crystal & space group & functional & electron effective mass [m₀] \\
\hline
RbTbSeS & R3m & r²SCAN+rVV10 & 0.53 \\